Bi4GeTe7 (P-3m1), neutral Te vacancy
functional: r²SCAN+rVV10
change of the net moment by a vacancy: 0.00 μB

melilite-type Ca2ZnSi2O7
functional: HSE06
formation energy: -2.86 eV/atom

Cd6SSe2Te3 (P3m1, #156)
functional: Stillinger-Weber (force field)
lowest optical phonon at the zone centre (negative if imaginary): 29.06 cm⁻¹

Pd2AgSn8 (C2/m, #12)
functional: r2SCAN
interband ε2 (0.5 eV): 119
interband ε2 (0.75 eV): 80
interband ε2 (1 eV): 66
interband ε2 (1.25 eV): 51
interband ε2 (1.5 eV): 42
interband ε2 (2 eV): 24

Sc5Se5S2 (C2/m, #12)
functional: r2SCAN
formation energy: -1.97 eV/atom

4H-SiC, P(Si)–P(Si) complex
functional: HSE06
remark: shallow levels aren't counted
highest stable charge: 2 e
lowest stable charge: 0 e

ScPd3(111)/cubic HfO2(111) contact
functional: r²SCAN+rVV10 with HSE06 band edges
remark: this method failed a lab check: a barrier's change between two metals on one substrate
electron barrier: 1.60 eV
hole barrier: 3.84 eV

Al0.875Ga0.125P0.6875Sb0.3125/AlAs0.0625P0.9375 on AlAs0.4375P0.5625(110)
functional: HSE06+SOC
electron barrier from the first layer into the second: 0.00190 eV
hole barrier from the first layer into the second: 0.976 eV
computed first layer's gap: 1.16 eV
computed second layer's gap: 2.13 eV